Crystal & Space group & System & Functional & Remark & Result \\
\hline
V3Se2 & I4/mmm & - & r²SCAN+rVV10 & - & ΔEf -0.62 eV/atom \\
La5YAu6 & Immm & - & r²SCAN & - & theoretical band gap including spin-orbit coupling 0.00 eV \\
TlHS4 & P-1 & - & HSE06 & - & theoretical energy gap 2.45 eV \\
tetragonal Ga₇PdBa₂ & P-4m2, #115 & - & r²SCAN & - & V/N 22.1 Å³ per atom \\
tetragonal Pt₃MnZr₂Si₄ & P-4m2, #115 & - & r²SCAN & - & net spin moment 0.00 μB/atom \\
monoclinic AgAs₂ & P2₁/c, #14 & free carriers (electrons) & HSE06 + SOC & - & (S²σ/τ)_max at T = 300 K 21 ×10¹⁰ W/(m K² s); (S²σ/τ)_max at T = 600 K 53 ×10¹⁰ W/(m K² s); (S²σ/τ)_max at T = 900 K 80 ×10¹⁰ W/(m K² s) \\
Ba(ClO3)2·H2O & C2/c & - & r²SCAN & - & C46 -3.6 GPa \\
monoclinic HgCu₂SiTe₂Se₂ & C2, #5 & - & r²SCAN+rVV10 & - & C44 34.4 GPa; C55 21.5 GPa; C66 33.9 GPa; C15 -11.4 GPa; C25 1.3 GPa; C35 7.7 GPa \\
rhombohedral HgCaO₂ & R-3m, #166 & p-type carriers & HSE06 + SOC & - & 900 K Seebeck coefficient when doped to 1e+18 carriers per cubic centimeter 764 μV K⁻¹; 900 K Seebeck coefficient when doped to 1e+19 carriers per cubic centimeter 566 μV K⁻¹; 900 K Seebeck coefficient when doped to 1e+20 carriers per cubic centimeter 371 μV K⁻¹; 900 K Seebeck coefficient when doped to 1e+21 carriers per cubic centimeter 192 μV K⁻¹ \\
rhombohedral TiCr₂NiO₆ & R3, #146 & temperature: 600 K & r²SCAN+U & - & phonon frequency below which 50% of the heat is carried 91 cm-1; phonon frequency below which 90% of the heat is carried 224 cm-1 \\
orthorhombic FeV₃N & Cmcm, #63 & - & r²SCAN & - & number of electrons in occupied 3d states per V atom 3.8; barycentre of the filled part of the V 3d band referenced to the Fermi energy -2.20 eV; number of electrons in occupied 3d states per Fe atom 6.8; barycentre of the filled part of the Fe 3d band referenced to the Fermi energy -2.53 eV; number of electrons in occupied 2p states per N atom 4.1; barycentre of the filled part of the N 2p band referenced to the Fermi energy -6.26 eV \\
orthorhombic AlSr₃As₃ & Cmce, #64 & Co at the Al position & r²SCAN+rVV10 with HSE06 band edges & - & ZPL of the conduction-band-to-defect transition (initial charge state 0) 0.87 eV; relaxation energy for electron capture in charge state 0 0.25 eV; avg. phonon energy (e⁻ capture at q = 0) 22 meV; S (Huang–Rhys, lower bound) for e⁻ capture at q = 0 11.7; classical barrier height Eb for radiationless electron capture at defect charge 0 0.38 eV; free-to-bound emission peak (radiative electron capture, initial q = 0) 0.61 eV \\
hexagonal Mg (0001) deposited on spinel Mg₂GeO₄ (110) & - & - & r²SCAN+rVV10 with HSE06 band edges & this method failed a lab check: a barrier's change between two metals on one substrate & electron Schottky barrier 0.773 eV; hole Schottky barrier 4.48 eV \\
baddeleyite TiO₂ & - & free carriers (electrons) & HSE06 + SOC & - & 300 K Seebeck coefficient when doped to 1e+18 carriers per cubic centimeter -718 μV K⁻¹; 300 K Seebeck coefficient when doped to 1e+19 carriers per cubic centimeter -520 μV K⁻¹; 300 K Seebeck coefficient when doped to 1e+20 carriers per cubic centimeter -327 μV K⁻¹; 300 K Seebeck coefficient when doped to 1e+21 carriers per cubic centimeter -157 μV K⁻¹ \\
tetragonal HfO₂ (100) covered by C15 ScNi₂ (100), fit 3 & - & - & r²SCAN+rVV10 & this method failed a lab check: work of separation & work of separation 2.06 J m-2 \\
tetragonal CuRbCl₂F & I4/mcm, #140 & - & HSE06 & - & theoretical energy gap 3.42 eV \\
Zr5Sn3P & P63/mcm & - & r²SCAN & - & unscreened Drude plasma energy 2.74 eV; minimum unscreened ħω_p over polarizations 2.36 eV; lowest plasmon energy 17.28 eV; αs (opaque sample) 48 %; light transmittance τv of a 10 nm layer 23 %; width of the photon-energy range with hyperbolic dispersion 0.00 eV \\
hexagonal SnGaPt₂ & P-6m2, #187 & - & r²SCAN & - & ΔEf -0.62 eV/atom \\
rosenhahnite (Ca₃Si₃O₁₀H₂) & - & - & r²SCAN & - & theoretical minimum direct energy gap 5.66 eV \\
tetragonal PtS & P4₂/m, #84 & Er at the Pt position, Wyckoff position 2e (0, 0, 0.25), at the chemical potential limit most favorable to the defect & r²SCAN with HSE06 band edges & - & energy of defect formation with the Fermi level at the gap centre 0.76 eV \\
triclinic V₂NiO₆(010) & - & - & r²SCAN & - & surface energy σ 0.54 J m-2 \\
tetragonal Mg₄KPAs₂ & P4/mmm, #123 & - & GW (G0W0 from r²SCAN) & - & theoretical energy gap 2.15 eV \\
tetragonal Rh₅Mg₃B₂ & P4/mbm, #127 & - & r²SCAN & - & NN Rh–B separation 2.13 Å; NN Mg–B separation 2.63 Å; NN Mg–Rh separation 2.63 Å \\
AgAlSiO4 & I-4 & - & r²SCAN & - & maximum e33 over all directions 0.27 C/m²; longitudinal piezoelectric d constant maximised over direction 3.7 pC/N; maximum piezoelectric strain constant in shear 7.5 pC/N; absolute value of the hydrostatic piezoelectric charge coefficient 0.0 pC/N; maximum g33 over all directions 66.6 mV m/N; (k_t²)_max 1.0 % \\